Calculated properties

## MnFePtGa (F-43m, #216)
DFT (PBE) results
conventional cell volume (16 atoms): 214.8 Å³
volume per atom: 13.42 Å³

## In2Ga2PSb3 (Amm2, #38)
MACE-MPA-0 (machine-learned potential) results
conventional cell volume: 487.1 Å³
number of atoms in the cell: 16

## KFeAlH6 (P312)
DFT (r2SCAN) results
conventional cell volume: 93.24 Å³
number of formula units Z: 1

## cadmium metastannate (R3c, #161)
DFT (r2SCAN) results
conventional cell volume (hexagonal axes): 371.7 Å³
number of atoms in the cell: 30